antifluorite K2Se was studied in optB88-vdW, where its theoretical band gap equals 2.04 eV.

Within r²SCAN+rVV10, CuNaCs2Cl6 (space group Fm-3m) is found to have an E above hull of 12 meV per atom, an energy of cohesion of 3.13 eV per atom and a calculated density of 3.54 g/cm³.

In3AlP2AsSb (space group P1) (under uniaxial strain of +2% in the [010] direction) was studied in HISS, where its theoretical Eg (direct) equals 1.545 eV, its E_strained − E_unstrained equals 2.285 meV per atom and its longitudinal stress in uniaxial tension (+) or compression (−) equals 1.409 GPa.

The (10-1) surface of Ba2Cu2ThS5 (space group C2/m) (ending in half a plane of Cu over S and S, from the bulk band edges) was studied in r²SCAN, where its CBM depth below vacuum equals 3.76 eV.